Mn3Cu3BAs2 (P-62m, hexagonal)
functional: r2SCAN
total spin moment: 0.00 μB/formula unit

SrMoO4 (F-43m, cubic)
functional: r2SCAN
total magnetic moment per formula unit: 0.00 μB